DFT results

Compound & Space group & Functional & Result & lab value \\
\hline
hexagonal ScNi$_{3}$Cu$_{2}$ intermetallic & P6/mmm & r²SCAN & energy above hull 77 meV/atom; cohesive energy 4.49 eV/atom; states at Fermi level 0.70 per eV per atom; unenhanced Sommerfeld coefficient 9.96 mJ/(mol K²); density 7.48 g/cm³ & - \\
orthorhombic lanthanum iron carbide LaFe$_{2}$C$_{3}$ & Cmcm & r²SCAN & energy above hull 152 meV/atom; cohesive energy 6.04 eV/atom; states at Fermi level 0.08 per eV per atom; unenhanced Sommerfeld coefficient 1.08 mJ/(mol K²); density 6.23 g/cm³ & - \\
Ce3Ni4Si4 & Immm & r²SCAN & energy above hull 0.0 meV/atom; cohesive energy 5.25 eV/atom; states at Fermi level 0.91 per eV per atom; unenhanced Sommerfeld coefficient 23.5 mJ/(mol K²); density 6.75 g/cm³ & - \\
hexagonal Y$_{3}$Mg$_{3}$Au$_{2}$Al intermetallic & P$\bar{6}$2m & r²SCAN & energy above hull 45 meV/atom; cohesive energy 3.68 eV/atom; states at Fermi level 0.69 per eV per atom; unenhanced Sommerfeld coefficient 14.76 mJ/(mol K²); density 6.09 g/cm³; formation energy with spin-orbit coupling -0.602 eV/atom & - \\
monoclinic francium thallium antimonide Fr$_{2}$Tl$_{3}$Sb & C2/c & r²SCAN & energy above hull 14 meV/atom; states at Fermi level 0.36 per eV per atom; unenhanced Sommerfeld coefficient 5.04 mJ/(mol K²); density 7.19 g/cm³; formation energy with spin-orbit coupling -0.289 eV/atom & - \\
ScZrGe2 & Amm2 & r²SCAN & energy above hull 3 meV/atom; cohesive energy 5.25 eV/atom; states at Fermi level 0.35 per eV per atom; unenhanced Sommerfeld coefficient 3.32 mJ/(mol K²); density 6.18 g/cm³ & - \\
orthorhombic ScZnIn intermetallic & Imm2 & r²SCAN & energy above hull 42 meV/atom; cohesive energy 3.07 eV/atom; states at Fermi level 0.49 per eV per atom; unenhanced Sommerfeld coefficient 3.48 mJ/(mol K²); density 6.22 g/cm³ & - \\
Sc6CoNi2 & Immm & r²SCAN & energy above hull 38 meV/atom; cohesive energy 4.50 eV/atom; states at Fermi level 0.77 per eV per atom; unenhanced Sommerfeld coefficient 16.20 mJ/(mol K²); density 4.40 g/cm³ & - \\
Hf4InGaP2 & P-6m2 & r²SCAN & energy above hull 70 meV/atom; cohesive energy 5.57 eV/atom; states at Fermi level 0.33 per eV per atom; unenhanced Sommerfeld coefficient 6.24 mJ/(mol K²); density 10.09 g/cm³; formation energy with spin-orbit coupling -0.887 eV/atom & - \\
tetragonal Y$_{5}$Co$_{2}$Ga intermetallic & I4/mcm & r²SCAN & energy above hull 35 meV/atom; cohesive energy 4.34 eV/atom; states at Fermi level 0.58 per eV per atom; unenhanced Sommerfeld coefficient 10.88 mJ/(mol K²); density 5.43 g/cm³ & - \\
orthorhombic Nb$_{6}$MnRu$_{5}$ intermetallic & Immm & r²SCAN & energy above hull 93 meV/atom; cohesive energy 6.31 eV/atom; states at Fermi level 0.79 per eV per atom; unenhanced Sommerfeld coefficient 22.4 mJ/(mol K²); density 9.89 g/cm³ & - \\
orthorhombic strontium bismuth antimonide Sr$_{8}$Bi$_{2}$Sb$_{3}$ & Cmmm & r2SCAN+rVV10 & energy above hull 107 meV/atom; cohesive energy 3.31 eV/atom; states at Fermi level 0.23 per eV per atom; unenhanced Sommerfeld coefficient 7.2 mJ/(mol K²); density 4.80 g/cm³; formation energy with spin-orbit coupling -1.069 eV/atom & - \\
PrGeSi & Imma & r²SCAN & energy above hull 47 meV/atom; states at Fermi level 0.37 per eV per atom; unenhanced Sommerfeld coefficient 2.61 mJ/(mol K²); density 6.00 g/cm³ & - \\
tetragonal calcium ruthenium tin nitride Ca$_{2}$RuSnN & P4/mmm & r²SCAN & energy above hull 121 meV/atom; cohesive energy 4.31 eV/atom; states at Fermi level 0.46 per eV per atom; unenhanced Sommerfeld coefficient 5.45 mJ/(mol K²); density 5.30 g/cm³; formation energy with spin-orbit coupling -0.604 eV/atom & - \\
tetragonal MgMnSn$_{4}$ intermetallic & I4/mcm & r²SCAN & energy above hull 90 meV/atom; cohesive energy 2.99 eV/atom; states at Fermi level 0.45 per eV per atom; unenhanced Sommerfeld coefficient 6.36 mJ/(mol K²); density 6.63 g/cm³; formation energy with spin-orbit coupling 0.009 eV/atom & - \\
Ba2Sr5Sb3O2 & I4/mmm & r2SCAN+rVV10 & energy above hull 32 meV/atom; cohesive energy 4.21 eV/atom; states at Fermi level 0.40 per eV per atom; unenhanced Sommerfeld coefficient 11.4 mJ/(mol K²); density 5.09 g/cm³; formation energy with spin-orbit coupling -1.858 eV/atom & - \\
cubic thorium monoantimonide (ThSb) & Fm$\bar{3}$m & r2SCAN+rVV10 & energy above hull 0.0 meV/atom; cohesive energy 5.66 eV/atom; states at Fermi level 0.73 per eV per atom; unenhanced Sommerfeld coefficient 3.44 mJ/(mol K²); density 9.18 g/cm³; formation energy with spin-orbit coupling -1.089 eV/atom & - \\
rhombohedral Au$_{2}$AlSn intermetallic & R$\bar{3}$m & r²SCAN & energy above hull 106 meV/atom; cohesive energy 3.59 eV/atom; states at Fermi level 0.32 per eV per atom; unenhanced Sommerfeld coefficient 3.08 mJ/(mol K²); density 11.44 g/cm³; formation energy with spin-orbit coupling -0.164 eV/atom & - \\
Cs3Am2Cl8 & P-1 & r2SCAN+rVV10 & energy above hull 35 meV/atom; cohesive energy 3.82 eV/atom; states at Fermi level 0.57 per eV per atom; unenhanced Sommerfeld coefficient 17.4 mJ/(mol K²); density 4.27 g/cm³; formation energy with spin-orbit coupling -2.425 eV/atom & - \\
HfZr3Pd4 & Pm & r²SCAN & energy above hull 14 meV/atom; cohesive energy 5.65 eV/atom; states at Fermi level 0.76 per eV per atom; unenhanced Sommerfeld coefficient 14.32 mJ/(mol K²); density 9.65 g/cm³; formation energy with spin-orbit coupling -0.668 eV/atom & - \\
MgMnRhCu & I-4m2 & r²SCAN & energy above hull 39 meV/atom; cohesive energy 3.87 eV/atom; states at Fermi level 0.26 per eV per atom; unenhanced Sommerfeld coefficient 2.40 mJ/(mol K²); density 7.24 g/cm³ & - \\
trigonal Ti$_{3}$VC$_{2}$As$_{2}$ & P3m1 & r²SCAN & energy above hull 7 meV/atom; cohesive energy 5.88 eV/atom; states at Fermi level 0.59 per eV per atom; unenhanced Sommerfeld coefficient 11.04 mJ/(mol K²); density 5.95 g/cm³ & - \\
orthorhombic YbAg intermetallic & Pnma & r²SCAN & energy above hull 0.0 meV/atom; cohesive energy 2.79 eV/atom; states at Fermi level 0.79 per eV per atom; unenhanced Sommerfeld coefficient 3.74 mJ/(mol K²); density 9.26 g/cm³; formation energy with spin-orbit coupling -0.346 eV/atom & density 8.75 g/cm³ (low-temperature form, FeB type, X-ray density, X-ray diffraction) \\
orthorhombic Sc$_{6}$Ir$_{5}$ intermetallic & Immm & r²SCAN & energy above hull 7 meV/atom; cohesive energy 6.48 eV/atom; states at Fermi level 0.44 per eV per atom; unenhanced Sommerfeld coefficient 11.4 mJ/(mol K²); density 10.41 g/cm³; formation energy with spin-orbit coupling -1.024 eV/atom & - \\
cubic NiIrZnIn intermetallic & F$\bar{4}$3m & r²SCAN & energy above hull 79 meV/atom; cohesive energy 4.07 eV/atom; states at Fermi level 0.41 per eV per atom; unenhanced Sommerfeld coefficient 3.88 mJ/(mol K²); density 12.34 g/cm³; formation energy with spin-orbit coupling -0.151 eV/atom & - \\
hexagonal CaLaAl intermetallic & P6$_{3}$/mmc & r²SCAN & energy above hull 0.0 meV/atom; cohesive energy 3.53 eV/atom; states at Fermi level 0.19 per eV per atom; unenhanced Sommerfeld coefficient 1.32 mJ/(mol K²); density 3.77 g/cm³ & - \\
orthorhombic Ba$_{3}$Au$_{8}$ intermetallic & Immm & r²SCAN & energy above hull 24 meV/atom; cohesive energy 3.72 eV/atom; states at Fermi level 0.27 per eV per atom; unenhanced Sommerfeld coefficient 7.2 mJ/(mol K²); density 11.21 g/cm³; formation energy with spin-orbit coupling -0.659 eV/atom & - \\
orthorhombic Ca$_{2}$Au$_{4}$Al$_{5}$ intermetallic & Fmmm & r²SCAN & energy above hull 79 meV/atom; cohesive energy 3.84 eV/atom; states at Fermi level 0.27 per eV per atom; unenhanced Sommerfeld coefficient 6.9 mJ/(mol K²); density 7.61 g/cm³; formation energy with spin-orbit coupling -0.608 eV/atom & - \\
trigonal nickel telluride Ni$_{2}$Te & P$\bar{3}$m1 & r2SCAN+rVV10 & energy above hull 15 meV/atom; cohesive energy 4.23 eV/atom; states at Fermi level 0.60 per eV per atom; unenhanced Sommerfeld coefficient 4.26 mJ/(mol K²); density 7.99 g/cm³; formation energy with spin-orbit coupling -0.118 eV/atom & - \\
Sr3Cu2In3 & C2/m & r²SCAN & energy above hull 49 meV/atom; cohesive energy 2.92 eV/atom; states at Fermi level 0.48 per eV per atom; unenhanced Sommerfeld coefficient 9.12 mJ/(mol K²); density 5.42 g/cm³ & - \\
trigonal lutetium thorium sulfide Lu$_{2}$ThS$_{3}$ & P$\bar{3}$m1 & r²SCAN & energy above hull 0.0 meV/atom; cohesive energy 5.98 eV/atom; states at Fermi level 0.42 per eV per atom; unenhanced Sommerfeld coefficient 6.00 mJ/(mol K²); density 9.05 g/cm³; formation energy with spin-orbit coupling -2.060 eV/atom & - \\
monoclinic Sr$_{3}$Ga$_{4}$Al$_{2}$ intermetallic & C2/m & r²SCAN & energy above hull 39 meV/atom; cohesive energy 3.13 eV/atom; states at Fermi level 0.36 per eV per atom; unenhanced Sommerfeld coefficient 7.74 mJ/(mol K²); density 4.41 g/cm³ & - \\